{"formula": "Cs2Mg(TeO3)2", "sg": "R-3m", "case": "start: r²SCAN", "xc": "GW (G0W0 from r2SCAN)", "calculated bandgap [eV]": 6.3}
{"formula": "Ca(OH)F", "sg": "P21/m", "xc": "HSE06", "calculated bandgap [eV]": 6.6}
{"formula": "LiRu2B2", "sg": "P4/mbm", "xc": "PBEsol", "calculated bandgap [eV]": 0.0}
{"formula": "Bi2ThO4F2", "sg": "C2/m", "xc": "HSE06", "calculated bandgap [eV]": 3.8}